Formula	Space group	System	Theory	Remark	Result
YHfCu10	Pmmm	-	r2SCAN	-	nearest-neighbour Cu–Cu distance 2.40 Å; minimum Hf–Cu interatomic distance 2.76 Å; minimum Y–Cu interatomic distance 2.86 Å
FeIr3	Cmmm	-	r2SCAN	-	bulk modulus B_0 313 GPa
BiCuO2	P2_1/m	Bi on the Cu site (Bi_{Cu}), Δμ at the growth limit of lowest defect ΔH_f	r2SCAN+rVV10 with HSE06 band edges	further charges may be stable	defect formation energy ΔH_D,q (q = +2, E_F = E_V) -0.47 eV; defect formation energy ΔH_D,q (q = +1, E_F = E_V) 1.30 eV; defect formation energy ΔH_D,q (q = 0, E_F = E_V) 3.12 eV
cristobalite-type BPO4	-	self-trapped hole (STH)	r2SCAN	-	E_ST 1.01 eV; height of the level above the top of the valence band 2.54 eV; lattice distortion energy 1.53 eV; hopping activation energy E_a 0.07 eV